Calculated properties

## Ni3PtS6 (R3)
DFT-PBEsol results
unit-cell volume (hexagonal axes, Z = 3): 450.8 Å³

## Sr2PCl (I41/amd)
r2SCAN+rVV10 results
unit-cell volume: 466.4 Å³
number of atoms in the cell: 16
volume per atom: 29.15 Å³

## caesium germanium iodide (CsGeI3) (P4/mbm)
DFT-r2SCAN results
unit-cell volume: 421.2 Å³
number of atoms in the cell: 10

## Al2Ni4MnMg (I4/mmm)
DFT-r2SCAN results
unit-cell volume: 196.0 Å³
number of atoms in the cell: 16

## AlNbTiN (P-6m2)
DFT-r2SCAN results
unit-cell volume (8 atoms): 108.6 Å³

## Mg2IrAu (Fm-3m)
DFT-r2SCAN results
unit-cell volume (Z = 4): 252.8 Å³

## NiPtSr (Imma)
HISS+SOC results
unit-cell volume: 217.6 Å³
number of atoms in the cell: 12
volume per atom: 18.14 Å³

## ordered Sn2.5Ge0.5N4 (R-3m)
DFT-r2SCAN results
unit-cell volume (hexagonal axes): 532.9 Å³
number of atoms in the cell: 42

## cesium sodium indium chloride (Cs2NaInCl6) (Fm-3m)
DFT-r2SCAN results
unit-cell volume (40 atoms): 1176 Å³

## Cd5S3Se2 (R3m)
PET-MAD-S 1.6 (machine-learned potential) results
unit-cell volume (hexagonal axes): 800.4 Å³
number of formula units Z: 3

## PaVP2O8 (P-3m1)
r2SCAN+U results
unit-cell volume (12 atoms): 152.9 Å³
volume per atom: 12.74 Å³

## Mn5LaAs3 (Cmcm)
DFT-PBE results
unit-cell volume (36 atoms): 569.5 Å³

## Fe2RaAs2 (I4/mmm)
DFT-r2SCAN results
unit-cell volume: 224.9 Å³
number of atoms in the cell: 10

## Na2SiSe3 (Cc)
DFT-r2SCAN results
unit-cell volume: 621.1 Å³
number of atoms in the cell: 24

## SrNa4P2 (R-3m)
DFT-r2SCAN results
unit-cell volume (hexagonal axes, 21 atoms): 499.9 Å³

## In5Mg3Ni4 (P-43m)
SOGGA results
unit-cell volume (12 atoms): 224.2 Å³

## Ru4SiP (P4mm)
DFT-r2SCAN results
unit-cell volume: 82.14 Å³
number of atoms in the cell: 6

## Nb3Sc2Si3 (Amm2)
r2SCAN+rVV10 results
unit-cell volume (Z = 4): 550.4 Å³

## Cd3Se2Te (Imm2)
DFT-HSE06 results
unit-cell volume: 371.9 Å³
number of atoms in the cell: 12

## Ga4FeY (P21/m)
DFT-r2SCAN results
unit-cell volume: 206.8 Å³
number of atoms in the cell: 12
volume per atom: 17.23 Å³

## ordered Cs0.25Rb0.75Hg (P1)
DFT-r2SCAN results
unit-cell volume (8 atoms): 354.0 Å³
volume per atom: 44.24 Å³

## Hg3CdS3Se (R3m)
DFT-r2SCAN results
unit-cell volume (hexagonal axes): 641.2 Å³
number of atoms in the cell: 24

## beta-cristobalite silicon dioxide (I-42d)
mBEEF results
unit-cell volume: 182.8 Å³
number of formula units Z: 4
volume per atom: 15.24 Å³

## BaGeTeO6 (P312)
DFT-HSE06 results
unit-cell volume: 131.6 Å³
number of formula units Z: 1

## BiNaTe2 (R-3m)
r2SCAN+rVV10 results
unit-cell volume (hexagonal axes): 387.7 Å³
number of formula units Z: 3

## Al3Cu2Y (P6/mmm)
DFT (LDA) results
unit-cell volume (6 atoms): 94.20 Å³
volume per atom: 15.70 Å³

## CuAu (P213)
r2SCAN+SOC results
unit-cell volume (Z = 4): 118.6 Å³
volume per atom: 14.82 Å³

## WCd8Hg3Te12 (P1)
r2SCAN+rVV10 results
unit-cell volume: 823.4 Å³
number of formula units Z: 1

## ordered HgS0.5Te0.5 (P-4m2)
DFT-r2SCAN results
unit-cell volume: 122.3 Å³
number of atoms in the cell: 4
volume per atom: 30.58 Å³

## Mn4WTi (P-3m1)
DFT-PBEsol results
unit-cell volume (12 atoms): 145.0 Å³

## Pd4LiAg2 (Immm)
DFT-r2SCAN results
unit-cell volume (Z = 2): 214.2 Å³

## hexagonal boron nitride
DFT (LDA) results
unit-cell volume (Z = 2): 34.65 Å³